B2 MgTl (#221); r2SCAN+rVV10; width of the transparency window above the lowest plasmon 0.00 eV; width of the hyperbolic energy window 0.00 eV; C*$_{ab}$ 35; color coordinate L* 84; CIE a* 34; b* component in CIE L*a*b* color space -4
Tb$_{6}$Ni$_{2}$Pb (#71), interstitial hydrogen ($\mathrm{H_{i}}$); DFT (r2SCAN) (remark: 4f moments left out); H–host binding energy for a single guest atom 0.79 eV; ΔV$_{rel}$(H_i) -0.8 Å^3; Δμ$_{tot}$ of the cell upon incorporation of a single H atom 0.00 Bohr magnetons
Nb$_{2}$Os (#139); DFT (r2SCAN); atomic volume 16.7 Å³/atom
CsTaSe$_{3}$ (#36); DFT (r2SCAN); calculated min. direct gap 0.29 eV
Li$_{8}$GdCu (#99); DFT (r2SCAN); calculated energy gap 0.00 eV
K$_{3}$Sc$_{4}$S$_{8}$ (#166); DFT (r2SCAN); D$_{calc}$ 2.53 g/cm³; E$_{hull}$ (compound itself excluded from the hull) 54 meV atom⁻¹; cohesive energy 4.76 eV atom⁻¹; density of states at the Fermi level 0.37 per eV per atom
NiCuAl (#156); RPBE; ρλ figure of merit for basal-plane transport 8.946 10⁻¹⁶ Ω m²; c-axis resistivity scaling figure of merit (ρ$_{0λ}$) 8.043 10⁻¹⁶ Ω m²
HfTiSiGe (#6); DFT (PBEsol); density of states within about 0.4 eV of the Fermi energy 0.367 states/eV per atom
CrSe (#66); hybrid DFT (HSE06); calculated min. direct gap 2.43 eV
MoSSe (#44), sheet, 1-layer; PBE+D3(BJ); cleavage energy E$_{cl}$ 0.54 J/m²
Cs$_{3}$NaW$_{2}$O$_{8}$ (#164); DFT (r2SCAN); formation energy -2.36 eV atom⁻¹
fcc Re; DFT (PBEsol); electron-phonon coupling strength λ 0.853; mean free path of electrons at 300 K 4.437 nm; vs experimental value: Re (phase not stated): electron–phonon coupling constant 0.46 (empirical value)
Mg$_{2}$Nb (#129); DFT (r2SCAN); formation energy 0.11 eV atom⁻¹
Ba3Al4 (I4/mmm); DFT (r2SCAN); formation energy -0.22 eV atom⁻¹
Lu$_{2}$CdSe$_{4}$ (#227), +1.5% (110) biaxial strain, out-of-plane dimension fixed; DFT (PBEsol); harmonic average of the effective mass of holes over crystal directions 0.273 m_e; strain-induced change in total energy 4.747 meV atom⁻¹; mean in-plane normal stress in the tension-positive convention 1.949 GPa
β-Sn, (110) surface, thickness t = 8.2 Å; RPBE (remark: doubtful: the k-mesh, or the interpolation on it, may be too coarse); density of states within about 0.2 eV of the Fermi energy 0.716 states/eV per atom
NaMnTiI7 (P63mc); DFT (PBE); D$_{calc}$ 2.89 g/cm³; E$_{hull}$ (compound itself excluded from the hull) 81 meV atom⁻¹; cohesive energy 2.64 eV atom⁻¹
SrEu$_{2}$BN$_{3}$ (#123); DFT (r2SCAN); B$_{0}$ 77 GPa
Hf(CN$_{2}$)$_{2}$ (#10); r2SCAN+rVV10; formation energy -0.53 eV atom⁻¹
SrCa$_{2}$BiN (#51); DFT (r2SCAN); G 46.5 GPa; modulus of elasticity 109 GPa
NaDyTi$_{2}$O$_{6}$ (#31); DFT (r2SCAN); maximum thickness-extensional electromechanical coupling k_t² 21.0 %; largest d$_{33}$ over all crystal orientations 51.8 pC/N; e$_{33}$,max 6.04 C/m2; highest e$_{31}$,f of a substrate-clamped film 6.77 C/m2; largest g$_{33}$ over all crystal orientations 54.8 mV m/N; (e$_{31}$,f²/ε)_max 54.6 GPa
GeSiO$_{4}$ (#82); DFT (r2SCAN); formation energy -2.37 eV atom⁻¹
FeBrCl$_{2}$ (#58); r2SCAN+U+rVV10; calculated min. direct gap 1.77 eV
LiSrWN$_{3}$ (#9); DFT (r2SCAN); magnetic moment per atom 0.00 μB per atom